compound & space group & system & functional & γel [mJ/(mol K²)] \\
\hline
Al3Cu2RhSc3 & No. 189 & - & PBEsol+DMFT & 16.524 \\
Cu3Ni & P63/mmc & - & PBEsol+DMFT & 6.240 \\
VReS3Te & P3m1 & - & PBEsol+DMFT & 12.468 \\
V2ZrS3Se3 & No. 156 & - & PBEsol+DMFT & 41.796 \\
TiMoW2Te8 & No. 156 & - & PBEsol+DMFT & 4.76 \\
V6SiAs & No. 200 & - & PBEsol+DMFT & 30.104 \\
GaAlZnCoSc4 & No. 160 & - & PBEsol+DMFT & 19.144 \\
Fe2Se3 & No. 148 & - & PBEsol+DMFT & 34.520 \\
Sn4AgPd(1 0 1) surface & No. 123 & 7.6 Å slab & PBEsol+DMFT & 4.992 \\
CuSrTeO6 & No. 163 & (0001)-plane biaxial strain: +2.4% & PBEsol+DMFT & 12.654 \\
ordered Hf1.5Ti2.5C2SO & No. 6 & keeping the Hf3Zr5C4S2O2 lattice & PBEsol+DMFT & 7.008 \\
FeAl & Pnma & - & PBEsol+DMFT & 28.38 \\
Co3Nb & No. 166 & - & PBEsol+DMFT & 11.532 \\
Co5Ni & Cmmm & -0.8% uniaxial strain along [100] & PBEsol+DMFT & 102.36 \\
VSn2S2Se4 & P3m1 & on the lattice of TaSn2S2Se4 & PBEsol+DMFT & 92.52 \\
CoMn2Cr & No. 225 & (110)-plane biaxial strain: +1.6% & PBEsol+DMFT & 100.32 \\
CoMo5Ta2 & No. 47 & - & PBEsol+DMFT & 48.112 \\
TiGe2 & No. 139 & - & PBEsol+DMFT & 7.452 \\
NbZrBa2O6 & No. 225 & under an applied pressure of 4 GPa & PBEsol+DMFT & 8.50 \\
NbTa2Si2 & No. 127 & - & PBEsol+DMFT & 8.020 \\
Ni3AuSe & Pm-3m & - & PBEsol+DMFT & 65.65 \\
CdTi2 & No. 12 & - & PBEsol+DMFT & 6.954 \\
Ni4CaSb2(1 0 0) surface & No. 136 & 3.8 Å slab & PBEsol+DMFT & 28.812 \\
FeCr3 & No. 63 & (001) plane strained biaxially by -2.4%, remaining dimensions unchanged & PBEsol+DMFT & 42.04 \\